Simulation summary

formula; symmetry; theory; result
rhombohedral Bi4Sn2AuNi; R-3m; r2SCAN+rVV10; volume of the unit cell (hexagonal axes, Z = 3) 631.2 Å³
orthorhombic WNbO4; Cmmm; PET-OMAD-S (machine-learned potential); "unit cell volume (Z = 2) 135.9 Å³; volume per atom 11.33 Å³"
rhombohedral PdRuO2; R-3m; r2SCAN meta-GGA; cell volume (hexagonal axes, Z = 3) 137.7 Å³
orthorhombic Sr3SiCl2; Immm; r2SCAN+rVV10; cell volume V (Z = 2) 367.3 Å³